We ran PET-OMAD-S (machine-learned potential) on InAlP₂ (space group Pmm2) and found that its unit cell volume is 273.4 Å³ and its number of formula units Z is 3.

We ran DFT (r2SCAN) on Mg6Rh2Cu (space group P-3m1) and found that its unit cell volume is 149.7 Å³ and its number of atoms in the cell is 9.